LN-type zinc tin trioxide; DFT-PBEsol; volume of the unit cell (hexagonal axes, 30 atoms): 339.5 Å³
Li2GeSe3 (Cc); DFT-PBEsol; unit cell volume: 558.0 Å³; number of formula units Z: 4
tetragonal In4AsSb3 (I-42m); DFT-r2SCAN; unit cell volume: 535.2 Å³; number of formula units Z: 2; volume per atom: 33.45 Å³
Be2CdZn2Se5 (I-4m2); DFT-PBEsol; cell volume V (Z = 2): 422.8 Å³